DFT results

SnMgPb2S4 (space group Pmm2, orthorhombic) by HSE06 (remark: doubtful: it includes the strain energy of another functional's geometry) → formation energy -0.71 eV per atom
Ba2AuSi (space group R3m) by HSE06 (remark: doubtful: it includes the strain energy of another functional's geometry) → formation energy -0.54 eV per atom